Calculated properties

* La4Ni3PdO10 (space group P-1): PET-OMat-S (machine-learned potential) unit cell volume 242.4 Å³, number of formula units Z 1, volume per atom 13.46 Å³
* ZrWMo₂N₄ (space group No. 10): DFT (PBE) unit cell volume 85.30 Å³, number of formula units Z 1
* TeCl (space group No. 166): r²SCAN+D4 unit cell volume (hexagonal axes, Z = 6) 352.7 Å³, volume per atom 29.39 Å³
* NaAgS (space group No. 216): DFT-LDA conventional cell volume 227.3 Å³, number of formula units Z 4, volume per atom 18.94 Å³